Simulation summary

| crystal | space group | system | functional | N-site substitutional solution enthalpy of Cl [eV] | solution energy of Cl on the N site at saturation [eV] | Cl_N defect relaxation volume ΔV_rel [Å^3] |
|---|---|---|---|---|---|---|
| Zr7N8 | P-1, no. 2 | Cl in dilute solid solution | r²SCAN | 0.72 | 3.18 | 9.4 |